β-RuP$_4$ (P$\bar{1}$) | PBE+D3 | conventional cell volume 229.2 Å³ | number of formula units Z 3 | volume per atom 15.28 Å³
cubic InGaAs$_2$ (Fd$\bar{3}$m) | PBEsol | conventional cell volume 1320 Å³ | number of formula units Z 16 | volume per atom 20.63 Å³
rhombohedral Al$_2$CS (R3m) | MACE-MPA-0 (machine-learned potential) | conventional cell volume (hexagonal axes, 12 atoms) 187.4 Å³
monoclinic TlCa$_5$Co$_2$(SeO$_3$)$_8$ (C2) | r2SCAN+U | conventional cell volume (160 atoms) 2598 Å³